First-principles data

HSE06+D3 gives Al2S3 (R-3m) a magnetic moment per formula unit of 0.00 μB.